URhSb (F-43m) / hybrid DFT (HSE06) / E_form -0.9 eV atom⁻¹
Ba3Sn2VO9 (C2/m, No. 12) / r²SCAN+U / E_form -2.6 eV atom⁻¹